[r2SCAN] InBNP (Pmc21, #26): unit cell volume (Z = 2) = 110.5 Å³
[r2SCAN] Hf5Ga4Pb (P4/m, #83): unit cell volume = 192.7 Å³, number of formula units Z = 1
[AM05] Cu3SbS4 (I-43m): cell volume (16 atoms) = 268.5 Å³
[HSE06] potassium peroxide (KO) (P-6m2, #187): unit cell volume = 75.17 Å³, number of atoms in the cell = 4